## Cl₈MgPb₂Sn (No. 10)
r2SCAN+rVV10 results
electron effective mass m*: 0.91 m₀